First-principles data

Task: estimate the r2SCAN result for double perovskite Sr2HoRuO6.
Answer: Curie-Weiss temperature ΘCW (4f moments not included) -209 K